Simulation summary

crystal & space group & system & functional & remark & result \\
\hline
nickel-phosphorus metallic glass (81 at.% Ni and 19 at.% P) & - & - & r2SCAN & a learned potential made the glass & vibrational contribution to the entropy at 300 K 3.48 k_B per atom; zero-point vibrational energy (ZPVE) 39.9 meV per atom \\
RuCoNiAl & I-4m2, no. 119 & - & PBEsol+DMFT & - & γ 29.072 mJ/(mol K²) \\
Hf4AlC2S & P-6m2 & - & r2SCAN & - & energy above the hull (EAH) 11 meV per atom; crystal binding energy relative to isolated atoms 7.03 eV atom⁻¹; density of states at the Fermi energy 0.19 per eV per atom; γ$_{band}$ 3.68 mJ/(mol K²); D$_{calc}$ 10.53 g cm⁻³; E$_{form}$ (SOC) -1.130 eV atom⁻¹ \\
PtNi$_5$ & P4/mmm, no. 123 & - & PBEsol+DMFT & - & γ 99.30 mJ/(mol K²) \\
MgNb$_3$Co$_8$ & P3m1, no. 156 & - & r2SCAN & - & energy above the hull (EAH) 18 meV per atom; crystal binding energy relative to isolated atoms 4.95 eV atom⁻¹; density of states at the Fermi energy 0.98 per eV per atom; γ$_{band}$ 27.7 mJ/(mol K²); D$_{calc}$ 8.24 g cm⁻³ \\
Mn3AlB4 & Pmmm & - & r2SCAN & - & phonon contribution to the entropy (T = 50 K) 2.4 J/(mol K); phonon contribution to the entropy (T = 100 K) 18.4 J/(mol K); phonon contribution to the entropy (T = 200 K) 68.8 J/(mol K); phonon contribution to the entropy (T = 298 K) 117.6 J/(mol K); phonon contribution to the entropy (T = 600 K) 230.4 J/(mol K); phonon contribution to the entropy (T = 1000 K) 325.6 J/(mol K) \\
Sc$_8$Ge$_3$Te$_4$Se & R-3m, no. 166 & - & r2SCAN & - & energy above the hull (EAH) 0.0 meV per atom; crystal binding energy relative to isolated atoms 4.78 eV atom⁻¹; density of states at the Fermi energy 0.32 per eV per atom; γ$_{band}$ 12.2 mJ/(mol K²); D$_{calc}$ 5.21 g cm⁻³; E$_{form}$ (SOC) -1.307 eV atom⁻¹ \\
LaMg$_3$Ge$_2$ & C2/m, no. 12 & - & r2SCAN & - & energy above the hull (EAH) 86 meV per atom; crystal binding energy relative to isolated atoms 3.28 eV atom⁻¹; density of states at the Fermi energy 0.41 per eV per atom; γ$_{band}$ 5.76 mJ/(mol K²); D$_{calc}$ 4.40 g cm⁻³ \\
Zr$_2$S & P6$_3$/mmc, no. 194 & - & r2SCAN & - & entropy S at T = 298.15 K 87.84 J/(mol K) \\
La$_2$CuAlS$_5$ & Cmc2$_1$, no. 36 & - & r2SCAN & - & heat capacity C$_v$ at 50 K 54.0 J/(mol K); heat capacity C$_v$ at 100 K 122.4 J/(mol K); heat capacity C$_v$ at 200 K 184.5 J/(mol K); heat capacity C$_v$ at 298 K 204.3 J/(mol K); heat capacity C$_v$ at 600 K 219.6 J/(mol K); heat capacity C$_v$ at 1000 K 222.3 J/(mol K) \\
Pt$_2$CoAl$_2$ & I4/mmm, no. 139 & - & PBEsol+DMFT & - & γ 52.95 mJ/(mol K²) \\
NdTeCl & P4/nmm, no. 129 & - & r²SCAN+rVV10 & - & heat capacity C$_v$ at 50 K 30.0 J/(mol K); heat capacity C$_v$ at 100 K 55.2 J/(mol K); heat capacity C$_v$ at 200 K 68.7 J/(mol K); heat capacity C$_v$ at 298 K 72.0 J/(mol K); heat capacity C$_v$ at 600 K 74.1 J/(mol K); heat capacity C$_v$ at 1000 K 74.7 J/(mol K) \\
PbV$_6$O$_{11}$ & C2/m, no. 12 & - & r²SCAN+U & - & energy above the hull (EAH) 10 meV per atom; density of states at the Fermi energy 0.07 per eV per atom; γ$_{band}$ 3.1 mJ/(mol K²); D$_{calc}$ 5.91 g cm⁻³; E$_{form}$ (SOC) -2.367 eV atom⁻¹ \\
Hf$_2$Ta$_2$C$_3$ & C2/m, no. 12 & - & PBEsol+DMFT at 600 K with a fixed double counting & - & magnetic-ion character at the poorer band edge in DMFT, set to 0 if gapless or if a wide band determines the gap 0.00 %; electronic heat capacity coefficient by DMFT 5.18 mJ/(mol K²) \\
HfTiCu$_4$Al$_2$ & P4/mmm, no. 123 & - & r2SCAN & - & energy above the hull (EAH) 14 meV per atom; crystal binding energy relative to isolated atoms 4.57 eV atom⁻¹; density of states at the Fermi energy 0.34 per eV per atom; γ$_{band}$ 6.48 mJ/(mol K²); D$_{calc}$ 7.92 g cm⁻³; E$_{form}$ (SOC) -0.343 eV atom⁻¹ \\
WCr$_2$PtC & P4/mmm, no. 123 & using the WCr$_2$PtN cell parameters & PBEsol+DMFT & - & γ 24.015 mJ/(mol K²) \\
Fr$_2$Hg$_2$F$_7$ & C2/m, no. 12 & - & r2SCAN & - & energy above the hull (EAH) 19 meV per atom; density of states at the Fermi energy 0.29 per eV per atom; γ$_{band}$ 7.5 mJ/(mol K²); D$_{calc}$ 7.15 g cm⁻³; E$_{form}$ (SOC) -2.010 eV atom⁻¹ \\
TaVC$_2$ & R-3m, no. 166 & - & r2SCAN & - & energy above the hull (EAH) 62 meV per atom; density of states at the Fermi energy 0.35 per eV per atom; γ$_{band}$ 3.32 mJ/(mol K²); D$_{calc}$ 10.49 g cm⁻³; E$_{form}$ (SOC) -0.582 eV atom⁻¹ \\
HfTa$_3$V$_4$ & Cmmm, no. 65 & - & PBEsol+DMFT & - & γ 54.808 mJ/(mol K²) \\
TlBS2 & R-3m & - & r2SCAN & - & phonon contribution to the entropy (T = 50 K) 27.6 J/(mol K); phonon contribution to the entropy (T = 100 K) 53.6 J/(mol K); phonon contribution to the entropy (T = 200 K) 93.2 J/(mol K); phonon contribution to the entropy (T = 298 K) 122.8 J/(mol K); phonon contribution to the entropy (T = 600 K) 184.4 J/(mol K); phonon contribution to the entropy (T = 1000 K) 233.2 J/(mol K) \\
(100) Co$_2$Ni surface & I4/mmm, no. 139 & 4.9 Å thick film & PBEsol+DMFT & - & γ 140.31 mJ/(mol K²) \\
Al$_3$Ni$_2$ & Immm, no. 71 & - & PBEsol+DMFT & - & γ 5.280 mJ/(mol K²) \\
Ti5MoMn6 & Immm & (001) surface, 6.2 Å film & PBEsol+DMFT & - & γ 127.4 mJ/(mol K²) \\
IrRh$_2$Pt & R-3m, no. 166 & - & PBEsol+DMFT & - & γ 13.480 mJ/(mol K²) \\